* C3CaMg2O9 (Cc): DD-r²SCANH excess of the least direct gap over the band gap by DD-r2SCANH 0.03 eV